Calculated properties

When CaSb (P63/mmc) is calculated with TPSSh, the unit-cell volume (4 atoms) is 130.9 Å³.
We ran EAM (force field) on AgCuZr (P4/nmm) and found that its unit-cell volume is 103.7 Å³ and its number of atoms in the cell is 6.
We ran DFT (r2SCAN) on AcOF (actinium oxyfluoride) (R-3m) and found that its unit-cell volume (hexagonal axes, Z = 6) is 319.7 Å³.
When SnP (Pmma) is calculated with DFT-PBEsol, the unit-cell volume is 104.3 Å³, the number of atoms in the cell is 4 and the volume per atom is 26.08 Å³.